Computed values

formula  symmetry  functional  result
La8Au2Ga  C2/m  DFT-r2SCAN  worst-axis resistivity scaling figure of merit ρ0 × λ 36.6 ×10⁻¹⁶ Ω m²
Co3 Pt5  P4/mmm  DFT-r2SCAN  worst-axis resistivity scaling figure of merit ρ0 × λ 16.0 ×10⁻¹⁶ Ω m²; current spin polarisation P 42 %
Li7 Sn2  Cmmm  DFT-r2SCAN  worst-axis resistivity scaling figure of merit ρ0 × λ 129 ×10⁻¹⁶ Ω m²
Ir3Zn2Si  Cmmm  DFT-r2SCAN  worst-axis resistivity scaling figure of merit ρ0 × λ 17.7 ×10⁻¹⁶ Ω m²
La6Sb3Se2S  C2/m  r2SCAN+rVV10  worst-axis resistivity scaling figure of merit ρ0 × λ 28.3 ×10⁻¹⁶ Ω m²
In1 Zn8  I4/mmm  DFT-r2SCAN  worst-axis resistivity scaling figure of merit ρ0 × λ 6.78 ×10⁻¹⁶ Ω m²
Ba2 Ga7 Mg1  P-4m2  DFT-r2SCAN  worst-axis resistivity scaling figure of merit ρ0 × λ 63.0 ×10⁻¹⁶ Ω m²
Mn3 Ta2 V1  P63/mmc  DFT-r2SCAN  worst-axis resistivity scaling figure of merit ρ0 × λ 31.7 ×10⁻¹⁶ Ω m²
Y2Ir3Al9  Cmcm  DFT-r2SCAN  worst-axis resistivity scaling figure of merit ρ0 × λ 41.5 ×10⁻¹⁶ Ω m²
La6 Pd5 Rh1  Immm  DFT-r2SCAN  worst-axis resistivity scaling figure of merit ρ0 × λ 13.9 ×10⁻¹⁶ Ω m²
Fe2 Pt3 V3  Immm  DFT-r2SCAN  worst-axis resistivity scaling figure of merit ρ0 × λ 25.1 ×10⁻¹⁶ Ω m²; current spin polarisation P 34 %
Cu1 Mg8 Pt2  Immm  DFT-r2SCAN  worst-axis resistivity scaling figure of merit ρ0 × λ 18.6 ×10⁻¹⁶ Ω m²
P2 Rh9 Sn3 Y3  P-62m  DFT-r2SCAN  worst-axis resistivity scaling figure of merit ρ0 × λ 62.2 ×10⁻¹⁶ Ω m²
KSr3PtO6  R-3c  DFT-r2SCAN  worst-axis resistivity scaling figure of merit ρ0 × λ 98.0 ×10⁻¹⁶ Ω m²; current spin polarisation P -99 %
Fe5 Pt3  Cmmm  DFT-r2SCAN  worst-axis resistivity scaling figure of merit ρ0 × λ 13.1 ×10⁻¹⁶ Ω m²; current spin polarisation P 57 %
Mg1 N1 Ni1 Rh2  P4/mmm  DFT-r2SCAN  worst-axis resistivity scaling figure of merit ρ0 × λ 12.5 ×10⁻¹⁶ Ω m²; current spin polarisation P 21 %